Computed values

Ag₃BiO₃ (I4₁, No. 80) by r2SCAN => elastic stiffness constant C11 81.4 GPa, elastic stiffness constant C12 52.0 GPa, elastic stiffness constant C13 53.3 GPa, elastic stiffness constant C33 90.6 GPa, elastic stiffness constant C44 21.3 GPa, elastic stiffness constant C66 19.6 GPa
V4W5Mo2 (C2/m) by r2SCAN => elastic stiffness constant C44 115 GPa, elastic stiffness constant C55 118 GPa, elastic stiffness constant C66 107 GPa, elastic stiffness constant C15 21.7 GPa, elastic stiffness constant C25 -27.0 GPa, elastic stiffness constant C35 5.6 GPa
Ca₄O₂₀Si₄Sn₃Ti (P1̄, No. 2) by r2SCAN => elastic stiffness constant C44 83.5 GPa, elastic stiffness constant C55 66.6 GPa, elastic stiffness constant C66 78.2 GPa, elastic stiffness constant C14 -5.9 GPa, elastic stiffness constant C15 36.1 GPa, elastic stiffness constant C16 23.0 GPa
B₃Ca₄O₁₀Tb (Cm, No. 8) by r2SCAN => elastic stiffness constant C46 4.6 GPa
FeLaP₂Ru (I4̄m2, No. 119) by r2SCAN => elastic stiffness constant C11 259 GPa, elastic stiffness constant C12 87.3 GPa, elastic stiffness constant C13 69.4 GPa, elastic stiffness constant C33 95.3 GPa, elastic stiffness constant C44 53.9 GPa, elastic stiffness constant C66 110 GPa
La3Pd8Ag (R3m) by r2SCAN => elastic stiffness constant C11 163 GPa, elastic stiffness constant C12 93.4 GPa, elastic stiffness constant C13 74.4 GPa, elastic stiffness constant C33 174 GPa, elastic stiffness constant C44 27.0 GPa, elastic stiffness constant C14 -7.1 GPa
AgGa₂LiSe₄ (I4̄, No. 82) by r2SCAN => elastic stiffness constant C11 65.3 GPa, elastic stiffness constant C12 35.9 GPa, elastic stiffness constant C13 40.5 GPa, elastic stiffness constant C33 60.2 GPa, elastic stiffness constant C44 26.8 GPa, elastic stiffness constant C66 24.4 GPa
La2Ni2Rh (Immm) by r2SCAN (remark: elastically unstable) => elastic stiffness constant C44 -0.8 GPa, elastic stiffness constant C55 6.5 GPa, elastic stiffness constant C66 42.3 GPa
SbS2 (P21) by r²SCAN+rVV10 => elastic stiffness constant C44 14.2 GPa, elastic stiffness constant C55 23.3 GPa, elastic stiffness constant C66 15.2 GPa, elastic stiffness constant C15 -4.7 GPa, elastic stiffness constant C25 -1.1 GPa, elastic stiffness constant C35 8.9 GPa
O₁₂P₃Sn₂Tl (R3̄c, No. 167) by r2SCAN => elastic stiffness constant C11 180 GPa, elastic stiffness constant C12 84.8 GPa, elastic stiffness constant C13 111 GPa, elastic stiffness constant C33 218 GPa, elastic stiffness constant C44 71.1 GPa, elastic stiffness constant C14 -12.7 GPa
CaLa₃Ni₈ (R3m, No. 160) by r2SCAN => elastic stiffness constant C11 153 GPa, elastic stiffness constant C12 87.1 GPa, elastic stiffness constant C13 82.7 GPa, elastic stiffness constant C33 157 GPa, elastic stiffness constant C44 28.8 GPa, elastic stiffness constant C14 -4.2 GPa
Ho₂O₇Sn₂ pyrochlore by r2SCAN => elastic stiffness constant C11 346 GPa, elastic stiffness constant C12 114 GPa, elastic stiffness constant C44 98.5 GPa